Simulation summary

Q: What does r²SCAN give for GaTa₂ (P4₂/mnm)?
A: The unit-cell volume is 501.6 Å³, the number of formula units Z is 10 and the volume per atom is 16.72 Å³.

Task: estimate the r2SCAN+rVV10 result for Au₃Na₂KTe₃ (R-3c).
Answer: unit-cell volume (hexagonal axes, 54 atoms) 1482 Å³ and volume per atom 27.44 Å³

Q: What does r²SCAN give for Cs4RuO4 (I4/m) (remark: not the ground state)?
A: The unit-cell volume (18 atoms) is 442.8 Å³.

Q: What does PBEsol give for Al₄RhNiPt₂Ir₄ (I4mm)?
A: The unit-cell volume is 324.7 Å³ and the number of atoms in the cell is 24.

Q: What does r2SCAN+U give for VTcCl6 (R3)?
A: The unit-cell volume (hexagonal axes, 24 atoms) is 584.9 Å³.

Task: estimate the r²SCAN result for NbLi₃S₂Se₂ (Cc).
Answer: unit-cell volume (Z = 4) 929.4 Å³

Task: estimate the SevenNet-0 (machine-learned potential) result for InSc₂ (P6₃/mmc).
Answer: unit-cell volume 140.2 Å³ and number of formula units Z 2

Q: What does PBE give for Pt₂Ru₂Ta₃Mg (P4/nmm)?
A: The unit-cell volume is 260.3 Å³ and the number of formula units Z is 2.

Q: What does r2SCAN+rVV10 give for chromium sulfide chloride (I4₁md)?
A: The unit-cell volume is 469.4 Å³ and the number of formula units Z is 8.

Q: What does MACE-MPA-0 (machine-learned potential) give for LiIBr2 (P63/mmc)?
A: The unit-cell volume is 247.8 Å³ and the number of atoms in the cell is 8.

Task: estimate the PET-OMAD-S (machine-learned potential) result for Ca₅Sr₄Ba₄ (I4/m).
Answer: unit-cell volume (26 atoms) 1284 Å³ and volume per atom 49.39 Å³

Task: estimate the r²SCAN result for Al₃Ga₂In₂Sb₇ (R3m).
Answer: unit-cell volume (hexagonal axes) 1297 Å³ and number of formula units Z 3

Q: What does HSE06 give for ZnAuCsTe₂ (Cmme)?
A: The unit-cell volume is 719.1 Å³, the number of formula units Z is 4 and the volume per atom is 35.95 Å³.

Task: estimate the r2SCAN+rVV10 result for Ba2ErNpS6 (P21/c).
Answer: unit-cell volume (Z = 2) 536.2 Å³ and volume per atom 26.81 Å³

Q: What does r²SCAN give for CsCoOsP2 (I-4m2)?
A: The unit-cell volume is 214.6 Å³ and the number of atoms in the cell is 10.

Task: estimate the r²SCAN result for Mo₅Nb (Cmmm).
Answer: unit-cell volume (12 atoms) 191.8 Å³ and volume per atom 15.98 Å³